First-principles data

TmAl3 (space group Pm-3m) / DFT (PBEsol) / unit cell volume (4 atoms) 73.16 Å³
Zn2SeTe (space group P3m1, No. 156) / PBE+D3(BJ) / cell volume V 102.7 Å³ / number of formula units Z 1 / volume per atom 25.68 Å³
LiDy4Al2TaO12 (space group P-1, No. 2) / r²SCAN+rVV10 / conventional cell volume 216.4 Å³ / number of atoms in the cell 20
ScNbN2 (space group P6_3/mmc, No. 194) / DFT (PBE) / volume of the unit cell (Z = 2) 87.04 Å³